Calculated properties

At the r2SCAN meta-GGA level, nickel-site platinum (Pt_Ni) (site 4 of 5) in MoNi14Ge (P4/mmm) (substituted fraction x = 1/28) (remark: doubtful: the average over energy may be far from the value at the Fermi level itself, and can even change the other way) shows a spin polarization ratio near the Fermi energy of -52.61 %. At the r2SCAN meta-GGA level, the (111) surface of Pd2AgAl (Fm-3m) shows a surface energy σ of 1.42 J/m². According to r2SCAN meta-GGA, AuVS2 (P63/mmc) has an electron DOS effective mass of 0.79 m_0, a CB effective density of states at 300 K of 1.8e+19 cm^-3, an energy separation to the next conduction band of the same spin of 0.11 eV, a mh* of 1.8 m_0, a m*_DOS,h of 4.8 m_0 and an effective density of states for holes at T = 300 K of 2.7e+20 cm^-3. According to r2SCAN meta-GGA, K5VO4F2 (Amm2) has an electron DOS effective mass of 11 m_0, a CB effective density of states at 300 K of 8.6e+20 cm^-3, an energy offset of the second conduction band from the first of 0.00 eV, a mh* of 8.2 m_0, a m*_DOS,h of 19 m_0 and an effective density of states for holes at T = 300 K of 2.1e+21 cm^-3. At the r2SCAN meta-GGA level, VMoCr2 (P4/mmm) shows a 450 nm reflectance of 59 %, a 550 nm reflectance of 60 %, a 633 nm reflectance of 58 % and a 650 nm reflectance of 58 %. According to r2SCAN+rVV10, K2PaU2Se6 (C2/m) has an EFG tensor eigenvalue Vzz for K of -1.13 ×10²¹ V/m², a η of the EFG at K of 0.06, an absolute value of eQV_zz/h at the potassium nucleus of 1.64 MHz and a highest K NQR frequency of 0.822 MHz. According to r2SCAN meta-GGA, CaAu2Ge2 (I4/mmm) has an interband part of Im ε(ω) at a photon energy of 3 eV of 18 and an interband part of Im ε(ω) at a photon energy of 5 eV of 6.4. According to r2SCAN meta-GGA, Ca2RuGe2 (C2/m) has a plasma frequency ωp of 2.60 eV, a Fermi velocity vF (rms) of 3.22 ×10⁵ m/s, a ρ0λ product of 25.1 ×10⁻¹⁶ Ω m², a lowest Drude plasma frequency of 1.97 eV, an ωp,max of 3.23 eV and a ρλ along the most favorable axis of 17.2 ×10⁻¹⁶ Ω m². According to r2SCAN meta-GGA, Sc4Ni2ZnGa (R-3m) has an average volume per atom of 17.1 Å³/atom. At the HSE06 hybrid DFT level, La3RhPd2Sn3 (P-62m) shows a theoretical band gap of 0.00 eV. At the r2SCAN+rVV10 level, C7H7CoNO6 (C2/c) shows a B/G of 2.34, a longitudinal elastic wave velocity (vl) of 5.22 km s⁻¹, a transverse sound velocity of 2.72 km s⁻¹, an average elastic wave velocity vm of 3.05 km s⁻¹, a Debye temperature of 433 K and a lower limit of lattice thermal conductivity of 1.3 W m-1 K-1. At the r2SCAN+rVV10 level, Ag3InHfTe4 (P-43m) shows a pressure coefficient of the band gap dE_g/dP of -166 meV/GPa, a theoretical volumetric deformation potential of the energy gap of 5.28 eV, a theoretical direct-gap volume deformation potential aV of 5.25 eV and a hydrostatic bulk modulus of 31.8 GPa. According to r2SCAN with HSE06 band edges, a silver-on-copper antisite (Ag_Cu) in keutschite (AgCu2AsS4) (Δμ at the growth limit of lowest defect ΔHf) has a defect formation energy E^f for a mid-gap Fermi level of 0.04 eV. According to r2SCAN shifted to the HSE06 gap, BaH2P2O6·2H2O (C2221) has a n(0) of 1.62, an optical permittivity ε_opt of 2.62, a real part of the complex refractive index at 589 nm of 1.63, a birefringence Δn at long wavelengths of 0.035, a birefringence value (Δn) at λ = 589 nm of 0.034 and a constringence of 65. At the r2SCAN meta-GGA level, the (100) surface of Sr2VO4I (Pbcm) shows a surface IP of 6.63 eV. At the r2SCAN meta-GGA level, Mg2Zr3PdPt2Al (Amm2) shows an interband part of Im ε(ω) at a photon energy of 0.5 eV of 76, an interband part of Im ε(ω) at a photon energy of 0.75 eV of 28, an interband part of Im ε(ω) at a photon energy of 1 eV of 29, an interband part of Im ε(ω) at a photon energy of 1.25 eV of 32, an interband part of Im ε(ω) at a photon energy of 1.5 eV of 36 and an interband part of Im ε(ω) at a photon energy of 2 eV of 23. According to r2SCAN meta-GGA, LaPtSi (P213) has a La 5d PDOS per atom integrated over occupied states of 2.1, an occupied La 5d band center relative to the Fermi level of -2.40 eV, a La 4f PDOS per atom integrated over occupied states of 0.2, an occupied La 4f band center relative to the Fermi level of -1.97 eV, a Pt 5d PDOS per atom integrated over occupied states of 9.0 and an occupied Pt 5d band center relative to the Fermi level of -3.99 eV. At the r2SCAN meta-GGA level, La4RhAu3 (Pmm2) shows a (ρλ)_max (worst transport axis) of 28.9 ×10⁻¹⁶ Ω m². At the r2SCAN meta-GGA level, BaIn2GaGe (Imm2) shows an E_form of -0.42 eV atom⁻¹. According to r2SCAN+U, MgFeInO4 (Imma) has a mh* (∥ b) of 0.75 m_0, a mh* along a of 3.3 m_0 and a hole effective mass along [001] of 36 m_0. According to r2SCAN meta-GGA, Rb3TlIn2O6 (C2/m) has an EFG tensor eigenvalue Vzz for Tl of 15.1 ×10²¹ V/m², a η of the EFG at Tl of 0.04, an EFG tensor eigenvalue Vzz for In of 5.98 ×10²¹ V/m², a η of the EFG at In of 0.01, an absolute value of eQV_zz/h at the indium nucleus of 112 MHz and a highest In NQR frequency of 18.6 MHz. According to HSE06 hybrid DFT, La2HgI6 (P-31m) has a theoretical band gap of 2.42 eV. According to rMS-RPBEl, PtLi7 (Fm-3m) (on the lattice of PtAg7) has a density of states N(E) averaged over approximately EF ± 0.2 eV of 0.368 states/eV per atom. At the r2SCAN meta-GGA level, Ca2WN3 (P-1) (at 300 K) shows a median phonon mean free path for heat conduction of 19 nm, a κ-weighted median phonon speed of 2.7 km s⁻¹ and a κ-weighted median phonon relaxation time of 6.1 ps.